Calculated properties

At the WC level, NiZn3 [P4/mmm] shows a calculated E_g of 0.00 eV.

According to r²SCAN, monoclinic Cu2SiS3 [Cc] has an energy to release solid elemental sulfur of 0.98 eV per S atom and a first-step mass loss due to S release of 25.5 %.

At the r²SCAN level, tantalum tungsten nitride (TaW2N2) [P63/mmc] shows a volumetric mass density of 16.54 g/cm^3, a decomposition energy (negative if stable) of 77 meV/atom, a cohesive energy of 7.36 eV per atom and a Fermi-level density of states of 0.34 per eV per atom.

According to r²SCAN, intermetallic PaPt3 [P63/mmc] has a volumetric mass density of 18.84 g/cm^3, a decomposition energy (negative if stable) of -77 meV/atom, a cohesive energy of 6.95 eV per atom and a Fermi-level density of states of 0.43 per eV per atom.

At the GGA-PBEsol level, intermetallic SrCaPt [F-43m] shows a minimum eigenvalue of the electron-phonon resistivity tensor ρ_e-ph at 300 K of 17.36 μΩ·cm, a ρ_max/ρ_min over crystal directions of 1.00, a resistivity due to phonon scattering at 77 K, calculated with Ziman's formula of 3.74 μΩ·cm, a phonon-limited TCR at 300 K of 0.34 % per K, a Drude relaxation time at 300 K of 63.8 fs and a plasma frequency (PBEsol) of 2.10 eV.

According to GFN1-xTB (tight binding), SiC [R3m] has a D(E) averaged from about 0.2 eV below to about 0.2 eV above E_F of 0.227 states/eV per atom.

At the r²SCAN+rVV10 level, shandite-type Pb2Pd3S2 shows a volumetric mass density of 9.30 g/cm^3, a decomposition energy (negative if stable) of 7 meV/atom, a cohesive energy of 4.15 eV per atom and a Fermi-level density of states of 0.29 per eV per atom. Experimentally, Pb2Pd3S2 (laflammeite, monoclinic) has a density of 9.41 g/cm³ (natural mineral, calculated from X-ray cell).

At the r²SCAN level, LaLiSiS4 [I-4] shows a net spin moment of 0.00 μB/atom.

According to WC, BiSc2InN4 [P4/mmm] has a calculated E_g of 0.00 eV.

At the GGA-PBE level, rubidium nickel oxide (Rb2NiO2) [I4/mmm] shows a largest atom-resolved magnetic moment of 1.18 μ_B, a μ_0M of 0.00 T and an energy of the lowest non-ferromagnetic order relative to the ferromagnetic state of -6 meV per magnetic atom.

According to HSE, LiTi2V2O6 [C2/m] has a calculated minimum direct energy gap of 1.74 eV and a volumetric mass density of 4.60 g/cm^3.

According to r²SCAN, V3Re3Os2B4 [P1] (no spin) has a shear modulus μ of 178 GPa and an E of 457 GPa.

At the r²SCAN level, BaZnSb [P4/nmm] shows a formation energy of -0.70 eV per atom.

According to HSE, KH2I2 [P-4m2] has a calculated minimum direct energy gap of 2.24 eV.

At the r²SCAN level, Fe(OH)2Cl·H2O [P1] shows a volumetric mass density of 2.36 g/cm^3, a decomposition energy (negative if stable) of 64 meV/atom and a cohesive energy of 3.76 eV per atom.

At the DFT-LDA level, RuAl2 [I4/mmm] shows a D(E) averaged from about 0.4 eV below to about 0.4 eV above E_F of 0.187 states/eV per atom.

At the r²SCAN, for one domain at 0 K level, CuAc3GeO7 [P63] shows a magnitude of d_33 along [001] of 1.5 pC/N.

At the r²SCAN level, NbAl4CN4 [P3m1] shows a volume per atom of 10.7 Å³/atom.

According to GGA-PBEsol, YAg2Sn [Fm-3m] (remark: without LO-TO splitting) has a highest optical phonon frequency at Γ of 156 cm⁻¹.

According to r²SCAN+rVV10, intermetallic KSrIr [P-3m1] (remark: the magnetic order is undecided) has a net spin moment of 0.00 μB/atom.

According to GGA-PBE, sodium gallium selenide (Na5GaSe4) [P21/m] has a formation energy of -1.01 eV per atom.

According to r²SCAN, ordered Ba0.5Sr0.5SbO3 [R3] has a volume per atom of 14.8 Å³/atom.

According to revTPSS, ordered Zr0.5Ti0.5SeTe [P2/m] (-0.8% biaxial strain in the (001) plane, indexed on the ordered cell) has a D(E) averaged from about 0.4 eV below to about 0.4 eV above E_F of 0.331 states/eV per atom.

According to r²SCAN+rVV10, intermetallic Rb2NaAlBi2 [Ibam] has a formation energy of -0.50 eV per atom.